orthorhombic CoNbSi in Pnma, no. 62, (210) facet
functional: DFT-r2SCAN
remark: on (210), next to Co, Nb and Si
barrier to splitting gaseous N2 in r2SCAN: 0.20 eV
barrier to splitting adsorbed N2 in r2SCAN: 1.27 eV
transition-state energy for splitting N2 in r2SCAN: 0.20 eV
energy of N2's fragments side by side in r2SCAN: -1.48 eV